Computed values

ScNiIrSi$_3$ [I4/mmm, tetragonal] was studied in r²SCAN, where its volume per atom equals 15.0 Å³/atom.

Within r²SCAN, MgAl$_2$SiN$_4$ [I$\bar{4}$2m, tetragonal] (300 K) is found to have a lattice heat conductivity of 120 W/m·K, an isotopically pure lattice thermal conductivity of 130 W/m·K, a κ$_{lat}$ (grain size 100 nm) of 50 W/m·K, a lattice component of thermal diffusivity of 52 mm²/s, an isochoric heat capacity Cv of 2.37 MJ/(m³ K) and a heat-capacity-weighted mean anharmonic linewidth relative to frequency (%) of 0.23.

BaCu$_2$HfS$_4$ [I222, orthorhombic] (+1.2% [100] uniaxial strain) was studied in GGA-PBEsol, where its energy relative to the unstrained structure equals 0.687 meV/atom and its σ (uniaxial, tension positive) equals 0.812 GPa.

Within r²SCAN, Cs$_2$CdSnF$_6$ [P4/mmm, tetragonal] is found to have a number of electrons in occupied 5p states per Sn atom of 0.8, an occupied Sn 5p band center relative to the valence band maximum of -6.39 eV, a number of electrons in occupied 2p states per F atom of 5.7 and an occupied F 2p band center relative to the valence band maximum of -5.22 eV.

Within r²SCAN, Nb$_2$PtN [Cmcm, orthorhombic] is found to have an unscreened Drude plasma energy of 4.02 eV, a lowest of the three principal unscreened plasma energies of 1.73 eV, a lowest plasmon excitation energy of 14.15 eV, a solar absorptance of an opaque sample of 40 %, a visible light transmission (VLT) through a 10 nm film of 16 % and a hyperbolic bandwidth of 0.00 eV.

Within r²SCAN+U+rVV10, NiO2 [P63mc] is found to have a ΔE$_{hull}$ of 155 meV/atom and a density ρ of 5.21 g/cm3.

Gd$_2$Fe$_3$Ni$_7$(10$\bar{1}$) surface [C2/m, monoclinic] was studied in r²SCAN, where its γ$_{surf}$ equals 1.92 J m⁻².

Pd$_2$Cu [P6$_3$/mmc, hexagonal] was studied in r²SCAN, where its ε$_2$^inter(0.5 eV) equals 90, its ε$_2$^inter(0.75 eV) equals 56, its ε$_2$^inter(1 eV) equals 44, its ε$_2$^inter(1.25 eV) equals 32, its ε$_2$^inter(1.5 eV) equals 27 and its ε$_2$^inter(2 eV) equals 19.

Within r²SCAN+rVV10, SrLa$_4$P$_5$ [Immm, orthorhombic] is found to have a N_4d(E$_F$) of Sr in states/(eV·Sr atom) of 0.23, a N_5d(E$_F$) of La in states/(eV·La atom) of 0.16, a N_4f(E$_F$) of La in states/(eV·La atom) of 0.13 and a N_3p(E$_F$) of P in states/(eV·P atom) of 1.01.

Within r²SCAN, Sc$_5$GeBi$_2$ [Pnma, orthorhombic] is found to have a net spin moment with SOC of 1.75 μB per formula unit.

Within r²SCAN, Sc3Hf2Zr3 [Immm] is found to have a zz component of the Hf electric-field-gradient tensor in its principal axis system of 4.21 ×10²¹ V/m², an EFG asymmetry parameter η at the Hf site of 0.19, a magnitude of e²qQ/h at the Hf site of 343 MHz and a max. NQR freq. (Hf) of 73.2 MHz.

Within r²SCAN, LaYNiPd [Amm2, orthorhombic] is found to have an ε$_2$^inter(3 eV) of 12 and an ε$_2$^inter(5 eV) of 6.2.

BaAu2Sn2 [I4/mmm] was studied in r²SCAN, where its density of states at the Fermi level with spin-orbit coupling equals 0.39 per eV per atom.

Within r²SCAN, Sr$_4$PtAu [P4/mmm, tetragonal] is found to have a distance between the nearest strontium and platinum atoms of 3.21 Å and a distance between the nearest strontium and gold atoms of 3.28 Å.

Within HSE, monoclinic Na2Rh2US6 [C2/m] is found to have a calculated minimum direct band gap of 1.78 eV.

ZrO(NO$_3$)$_2$ (zirconium dinitrate oxide) [Pc, monoclinic] was studied in r²SCAN+rVV10, where its net magnetization equals 0.00 μ_B/atom.